r²SCAN+U gives monoclinic Co₃NaO₆ (C2, No. 5) a modulus of rigidity of 42 GPa and a Young's modulus E of 107 GPa.

HSE06 hybrid DFT predicts that monoclinic Sc<sub>2</sub>TiTe<sub>4</sub> (C2/m, No. 12) has a calculated minimum direct band gap of 1.06 eV and a calculated band gap including spin-orbit coupling of 0.87 eV.

r2SCAN meta-GGA predicts that Ga on Si's site next to S on C's site in 4H-SiC (P63mc) (remark: at or just beyond a band edge in HSE06) has a (0/-) acceptor level above the valence band of 2.72 eV.

HSE06 hybrid DFT predicts that In on Si's site in amorphous Si3N4 (mean over sites) (remark: this method failed its lab check in oxides; a learned potential made the glass; the carrier often lies away from the defect) has a (-/3-) transition level above the valence band of 3.42 eV and a (-/3-) transition level below the conduction band of 0.79 eV.

r2SCAN meta-GGA predicts that a (2-1-14)-oriented surface of trigonal AlIBr<sub>2</sub> (P3<sub>1</sub>12, No. 151) has a surface energy per unit area of 0.0 J m-2.

r2SCAN meta-GGA predicts that monoclinic Mn<sub>8</sub>FeGe<sub>7</sub>N<sub>16</sub> (P2, No. 3) has a maximum local moment m<sub>max</sub> of 3.78 μB, a saturation magnetic polarisation J<sub>s</sub> of 0.13 T, an absolute spin polarisation at the Fermi level of 100 % and an energy advantage of parallel spin alignment over the best alternative arrangement of -343 meV per magnetic atom.

DFT (PBEsol) gives AgTaTe3 (Cmcm) a Debye temperature derived from elastic moduli of 211.1 K.

r²SCAN+U gives trigonal Cu<sub>2</sub>CoGaO<sub>4</sub> (P-3m1, No. 164) a formation energy per atom of -1.3 eV per atom.

r²SCAN+rVV10 gives a (10-14)-oriented surface of rhombohedral ZnGaSbTe (R3m, No. 160) a surface energy per unit area of 0.7 J m-2.

r²SCAN+rVV10 and r²SCAN predicts that orthorhombic MgHg<sub>2</sub>Se<sub>2</sub>S (Cmc2<sub>1</sub>, No. 36) has an elastic stiffness constant C<sub>11</sub> of 74.7 GPa, an elastic stiffness constant C<sub>12</sub> of 48.0 GPa, an elastic stiffness constant C<sub>13</sub> of 39.7 GPa, an elastic stiffness constant C<sub>22</sub> of 74.4 GPa, an elastic stiffness constant C<sub>23</sub> of 40.4 GPa and an elastic stiffness constant C<sub>33</sub> of 88.2 GPa.

r²SCAN+rVV10 gives monoclinic La<sub>6</sub>Sb<sub>5</sub>S (C2/m, No. 12) a DOS at E<sub>F</sub> with SOC of 0.23 per eV per atom.

r²SCAN + SOC predicts that orthorhombic Mn<sub>4</sub>NiPt<sub>5</sub> (Pmmm, No. 47) has a m<sub>orb</sub>(Ni) for M ∥ b of 0.035 μB.

r2SCAN meta-GGA gives monoclinic Hg<sub>6</sub>Si<sub>2</sub>O<sub>7</sub> (C2/m, No. 12) a modulus of rigidity of 24.1 GPa, a Young's modulus E of 64.8 GPa, a Poisson coefficient of 0.34, a ρ<sub>calc</sub> of 8.90 g/cc, a bulk modulus under hydrostatic loading of 46.1 GPa and an elastic anisotropy (universal index) of 7.9. In experiments on it, the density is 9.11 g/cm³ (edgarbaileyite, calculated from cell data, X-ray cell).

PET-MAD, harmonic, on a structure that the potential relaxed and DFT didn't predicts that monoclinic SrGeO<sub>2</sub> (P2<sub>1</sub>, No. 4) has a lowest Γ-point optical phonon frequency from a machine-learned potential (negative if imaginary) of 23 cm⁻¹, a maximum phonon frequency at Γ from a machine-learned interatomic potential (no NAC) of 795 cm⁻¹, a phonon ω<sub>min</sub> over cell-doubling q (ML potential, < 0 if imaginary) of -24 cm⁻¹, a MLIP minimum phonon frequency ω<sub>min</sub> (negative if imaginary, otherwise 0) of -24 cm⁻¹ and a highest phonon frequency from a machine-learned interatomic potential of 821 cm⁻¹.

r2SCAN meta-GGA gives tetragonal HfRh<sub>5</sub>Si (P4/mmm, No. 123) a DOS at E<sub>F</sub> with SOC of 0.65 per eV per atom and a cohesive energy with SOC of 5.98 eV per atom.

r2SCAN meta-GGA predicts that hexagonal Zr<sub>3</sub>BeB<sub>5</sub> (P-62m, No. 189) (partner: Mg(0001)) has a work of adhesion W<sub>ad</sub> on Mg(0001) (r2SCAN) of 3.39 J m-2 and a wetting ratio with the magnesium (0001) surface calculated using the r²SCAN meta-GGA of 2.77.

HSE06 hybrid DFT gives gallium vacancy (V<sub>Ga</sub>) diffusion in β-gallium oxide (-3 charge state) (remark: not checked against measurements) a migration energy for a single jump over the second-shortest distance (3.11 Å) of 2.37 eV.

r²SCAN+rVV10 with HSE06 band edges predicts that Fm-3m NaCl(100) on Fd-3m Ge(100) has a valence band offset E<sub>v</sub>(film) − E<sub>v</sub>(substrate) of -4.45 eV and a conduction band offset E<sub>c</sub>(film) − E<sub>c</sub>(substrate) of 1.57 eV.

DFT (PBEsol) predicts that trigonal TaSi<sub>2</sub>C<sub>3</sub> (P3m1, No. 156) (under uniaxial strain of +1% in the [0001] direction) (remark: without LO-TO splitting) has a highest optical phonon frequency at Γ of 769 cm⁻¹.

DD-RSH-CAM gives the point defect Li<sub>Sr</sub> in monoclinic strontium selenite (SrSeO<sub>3</sub>) (P2<sub>1</sub>/m, No. 11) (remark: further charges may be stable) a (0/-) acceptor level above the valence band of 1.67 eV and a (0/-) acceptor level below the conduction band of 5.12 eV.

PBEsol+DMFT predicts that triclinic CuPtF<sub>6</sub> (P-1, No. 2) has a largest persistent d-electron local moment in the paramagnet of 0.958 μB and a max. d-shell μ<sub>inst</sub> of 0.988 μB.

r2SCAN meta-GGA gives triclinic Eu<sub>2</sub>B<sub>5</sub>O<sub>9</sub>(OH)·H<sub>2</sub>O (P1, No. 1) a saturation magnetic polarisation J<sub>s</sub> of 0.79 T.

r²SCAN+rVV10 shifted to the HSE06 gap gives tetragonal La<sub>2</sub>MgTe<sub>4</sub> (I-42d, No. 122) a n<sub>∞</sub> of 3.15, a high-frequency dielectric constant of 9.91, an index of refraction n for 589 nm light of 3.89, a static electronic birefringence of 0.006, a birefringence (λ = 589 nm) of 0.070 and an energy at which direct absorption first reaches 1 per micrometre of 1.78 eV.

bond-order (force field) predicts that rhombohedral CdZn<sub>3</sub>Te<sub>4</sub> (R3m, No. 160) (under uniaxial strain of +4.5% in the [11-20] direction) has a volume of 29 Å³ per atom.